Simulation summary

Calculations on PmHBr$_2$ (P6$_3$/mmc, No. 194) with rev-vdW-DF2 (remark: 4f levels left out) yield a calculated band gap of the free-standing monolayer of 3.95 eV.
With rev-vdW-DF2, we obtain for alpha-TiNI (Pmmn) a calculated band gap of the free-standing monolayer of 0.00 eV.